With Boltzmann equation in the hybrid HSE06, we obtain for CuPtF6 in P-1 (temperature: 300) a mean phonon Γ/ω (HSE06, 300 K) of 4.6 % and a coherence fraction κC/κL at 300 K (HSE06, BTE) of 10.75 %.